Computed values

Task: estimate the HSE result for trigonal MnPt2O6 in P-31m.
Answer: calculated smallest direct gap 1.34 eV